Computed values

DFT (r2SCAN) run on ZrMo2O8 (Pmn21) finished: ΔE_hull = 8 meV atom⁻¹, cohesive energy of the solid = 6.13 eV/atom, theoretical density = 3.42 g/cm3 [measured: ZrMo2O8 (monoclinic, C2/c): density = 4.771 g/cm³ (powder, X-ray density, X-ray diffraction)]
r²SCAN+rVV10 run on Cs3Bi3SnS8 (R-3m, no. 166) finished: ΔE_hull = 34 meV atom⁻¹, cohesive energy of the solid = 3.38 eV/atom, theoretical density = 4.99 g/cm3, DFT+SOC formation energy = -0.776 eV/atom
r²SCAN+rVV10 run on La3CBr5 (C2/c, no. 15) finished: ΔE_hull = 0.0 meV atom⁻¹, cohesive energy of the solid = 4.99 eV/atom, theoretical density = 5.11 g/cm3
r²SCAN+rVV10 run on CsNpSn2Br8 (P-1, no. 2) finished: ΔE_hull = 91 meV atom⁻¹, cohesive energy of the solid = 3.39 eV/atom, theoretical density = 4.66 g/cm3, DFT+SOC formation energy = -1.320 eV/atom